Task: estimate the r2SCAN result for ZnSrSbH (P4/nmm).
Answer: enthalpy of formation -0.66 eV per atom

Task: estimate the RPA@r2SCAN result for HfInSe2 (R-3m).
Answer: enthalpy of formation -1.01 eV per atom

Task: estimate the r2SCAN result for SrC₂O₄·H₂O (P1̄).
Answer: enthalpy of formation -1.69 eV per atom

Task: estimate the r2SCAN+D3(BJ) result for RbLi2BN2 (I4/mmm) (remark: doubtful: it includes the strain energy of another functional's geometry).
Answer: enthalpy of formation -0.85 eV per atom

Task: estimate the r2SCAN+rVV10 result for FrFe2Se3 (Cmcm).
Answer: enthalpy of formation -0.80 eV per atom

Q: What does r2SCAN+SOC give for Rh₂YMgSi₂ (P3̄m1)?
A: The enthalpy of formation is -0.92 eV per atom.

Task: estimate the r2SCAN+U result for Mn₂LiP₃O₁₀ (P2₁/m).
Answer: enthalpy of formation -2.49 eV per atom

Task: estimate the PBEsol result for LuH₂O₂Cl (P2₁/m).
Answer: enthalpy of formation -2.14 eV per atom

Q: What does r2SCAN+U give for Ni2FeRuO6 (R3)?
A: The enthalpy of formation is -1.34 eV per atom.

Task: estimate the LDA result for Ag₈Ti (I4/mmm).
Answer: enthalpy of formation 0.06 eV per atom

Q: What does r2SCAN give for AuBa₄ (I4₁/amd)?
A: The enthalpy of formation is -0.33 eV per atom.

Q: What does PET-OMat-S (machine-learned potential) give for Zn₂Mg₂S₃Te (Pmmm)?
A: The enthalpy of formation is -0.79 eV per atom.

Q: What does r2SCAN give for Ru₂FeBa₃O₉ (P6₃/mmc)?
A: The enthalpy of formation is -2.16 eV per atom.

Q: What does LAK give for K2PbSnBi2 (P3m1)?
A: The enthalpy of formation is -0.34 eV per atom.

Q: What does HSE06 give for Ru₂W₃NbC₃ (P3m1) (remark: doubtful: it includes the strain energy of another functional's geometry)?
A: The enthalpy of formation is 0.08 eV per atom.

Task: estimate the SCAN+rVV10 result for PdCo₃Fe (Imm2) (remark: doubtful: it includes the strain energy of another functional's geometry).
Answer: enthalpy of formation -0.02 eV per atom